Computed values

Crystal, Symmetry, Case, Functional, Atomic volume [A^3/atom]
ScTiO3, "R-3, No. 148", -, r²SCAN+U, 11.2
Nb2PdSe6, "C2/m, No. 12", -, DFT-PBEsol, 21.6
WMoO6, P21, -, r²SCAN+U, 13.2
Cu2ZnSnSe3Te, "Cm, No. 8", (001) in-plane biaxial strain of +2.4%, DFT-r2SCAN, 24.9
Cs8AlO4, I4/mcm, -, DFT-r2SCAN, 53.5
Pt5Ag3, Amm2, -, DFT-PBEsol, 15.5
MgTiPt2, "P4/mmm, No. 123", -, DFT-PBEsol, 15.2
Ca2CeNbN4, "P2/m, No. 10", -, DFT-r2SCAN, 13.8
In7Si, "Im-3m, No. 229", -, DFT-r2SCAN, 25.2
MgCdSi2As4, "I-4, No. 82", -2.4% axial strain in the [110] direction, PET-MAD-S 1.6 (machine-learned potential), 23.5
MgCd5S6, "Cm, No. 8", (010) in-plane biaxial strain of -1.2%, PET-MAD-S 1.6+D3(BJ) (machine-learned potential), 24.2
TiNb2Si3Ge3, "C2, No. 5", -, SOGGA11, 15.9